Simulation summary

According to r2SCAN+rVV10, FeS in I-4m2 has a shear modulus μ of 21 GPa and a modulus of elasticity of 57 GPa.
At the r2SCAN+rVV10 level, LiTlSb2 in Pmmm shows a width of the hyperbolic energy window of 0.60 eV, a chroma C* of 7, a L* of 77, a CIELAB a* of 7, a CIELAB yellow-blue coordinate b* of -3 and a lowest of the three principal plasma energies of 3.77 eV.
At the r2SCAN+rVV10 level, InTiSBr5 in P2/m (orbitals: Br In S Ti) shows a relative S-p weight at the valence band edge of the isolated layer of 40 %, a proportion of titanium s states at the top of the valence band of a free-standing single layer of 0.0 %, a Ti d-orbital contribution to the VBM of an isolated layer of 8 %, a monolayer CBM Br(s) fraction of 0.0 %, a relative Br-p weight at the conduction band edge of the isolated layer of 8 % and a monolayer CBM In(s) fraction of 5 %.
At the DFT-PBE level, the V-Ru-Ir compound VRu2Ir5 in Cmmm shows an atomic volume of 14.1 Å³ per atom.
According to r2SCAN+rVV10, Cd3W4Se8Br6 in P312 has a magnetic moment per atom of 0.00 μB per atom.
According to r2SCAN+rVV10, CsSnBrCl2 in P4/mmm has a density ρ of 3.79 g/cm3, an energy relative to the most stable decomposition products of 22 meV/atom and a cohesive energy (E_coh) of 3.25 eV/atom.
At the DFT-PBEsol level, WSiAs in P4/nmm shows an atomic volume of 15.2 Å³ per atom.
According to DFT-r2SCAN, the titanium oxide Ti4O5 in I4/m has a magnetic moment per atom of 0.00 μB per atom.
At the DFT-r2SCAN level, TaRuSb in F-43m shows a calculated direct band gap of 2.15 eV.
At the DFT-r2SCAN level, AlB2-type YB2 in P6/mmm (-3.6% biaxial strain in the (0001) plane) shows a calculated band gap of 0.00 eV. Experimentally, unstrained YB2 (P6/mmm) has a band gap of 0 eV (metallic, no gap).
According to DFT-r2SCAN, Cs2NiSbAs in P21/m has an atomic volume of 35.2 Å³ per atom.
At the DFT-r2SCAN level, ScMg3 in Pm-3n shows a calculated band gap of 0.00 eV.
According to DFT-PBEsol, the Ag-Cu-Al compound AgCuAl in P3m1 has a density of states N(E) averaged over approximately E_F ± 0.2 eV of 0.299 states/eV per atom, an avg. Fermi velocity v_F of 9.413 10⁵ m/s, a Hill-averaged shear modulus G_H of 39.05 GPa, an E_VRH of 105.8 GPa, a C11 of 173.3 GPa and a C12 of 98.74 GPa.
At the DFT-r2SCAN level, ordered Zr0.5Ti0.5Be2 in F-43m (ISPIN = 1) shows a density ρ of 4.04 g/cm3, a cohesive energy (E_coh) of 4.39 eV/atom and a density of states at the Fermi energy of 0.97 per eV per atom.
According to GW (G₀W₀@PBEsol), WMoTe4 in P-6m2 (at 1 GPa) has a calculated lowest direct band-gap energy E_dir of 1.235 eV.
At the DFT-r2SCAN level, CuZnGeO4 in Pccm shows a calculated band gap of 1.49 eV.
At the DFT-HSE06 level, lithium trifluoroberyllate in Ibam shows a calculated direct band gap of 9.97 eV, a density ρ of 1.97 g/cm3 and an energy relative to the most stable decomposition products of 4 meV/atom.
According to r2SCAN+D4, Cu2Ga3Se4Br3 in Pm has a formation energy of -0.65 eV/atom.
At the DFT-PBEsol level, nickeline (NiAs) in P63/mmc (-0.75% uniaxial strain along [0001]) shows a frequency of the lowest Γ-point optical mode (negative values denote imaginary frequencies) of 113.1 1/cm.
At the DFT-r2SCAN level, WMn2B2 in Amm2 shows a magnetic moment per atom of 0.00 μB per atom.
At the optB86b-vdW level, Na3OCl in Pm-3m ((001) plane strained biaxially by +0.5%) shows a strain energy of 0.186 meV/atom and an average of the two in-plane principal stresses (tension taken as positive) of 0.422 GPa.
At the DFT-PBEsol level, the calcium cobalt germanide CaCoGe2 in Cmcm shows a calculated band gap of 0.00 eV.
According to DFT-PBEsol, the praseodymium thorium cobalt iodide Pr2ThCo4I in P-6m2 has an atomic volume of 21.2 Å³ per atom.
According to DFT-r2SCAN, Sr3GeO5 in I4cm has an atomic volume of 14.8 Å³ per atom.